Ga6Al2NP7 (Pm, #6), +1.6% biaxial strain parallel to (100)
functional: HSE06@PBE
theoretical E_gap: 1.44 eV

BaBe2B2N4 (Amm2)
functional: DFT (r2SCAN)
theoretical E_gap: 0.96 eV